Calculated properties

Within DFT (r2SCAN), ordered Mg1.5Zn0.5Ni (Fd-3m, cubic) is found to have a Ni 3d PDOS at E_F (states/eV/Ni atom) of 0.78 and a Zn 3d PDOS at E_F (states/eV/Zn atom) of 0.019.

Al3Hf2Zn3 (Pmmm, orthorhombic) was studied in PBEsol+SOC, where its DOS near E_F (about ±0.2 eV) equals 0.278 states/eV per atom.

Within hybrid DFT (HSE06), a Ge self-interstitial in magnesium germanium nitride (I-42d, tetragonal) (remark: further charges may be stable) is found to have a (+2/+1) CTL above the VBM of 2.68 eV and a (+2/+1) CTL below the CBM of 1.28 eV.

lanthanum platinum bismuthide (P6_3mc, hexagonal) was studied in r2SCAN+rVV10, where its L* value equals 78, its CIE a* equals 1, its CIE 1976 b* coordinate equals 10 and its C*_ab equals 10.

Within DFT (r2SCAN), the (010) facet of Ga5NiPdSr (Imm2, orthorhombic) (film thickness 10.7 Å) is found to have a work function φ of 3.95 eV.

Within DFT (r2SCAN), ordered MgSe0.125Te0.875 (Pmm2, orthorhombic) is found to have a hole effective mass (harmonic mean over directions) of 0.483 m₀, a G_VRH of 14.07 GPa, a Young's modulus (Voigt–Reuss–Hill average) of 37.63 GPa, a Poisson's ratio (Hill) of 0.338 and a longitudinal sound speed in the polycrystalline material of 3.940 km s⁻¹.

Ag8Au2CaK (Pmmm, orthorhombic) was studied in phonons alone in r2SCAN, at 300 K, where its electron MFP at 300 K from r²SCAN equals 15.8 nm.

Within DFT (r2SCAN), As2LaMgNi2 (P-3m1, trigonal) is found to have a C11 of 213 GPa, a C12 of 74.2 GPa, a C13 of 70.5 GPa, a C33 of 142 GPa, a C44 of 53.9 GPa and a C14 of 26.2 GPa.